At the PET-OMAD-S (machine-learned potential) level, InAl<sub>4</sub>GaN<sub>6</sub> [Cm, #8] shows a cell volume V (24 atoms) of 272.2 Å³.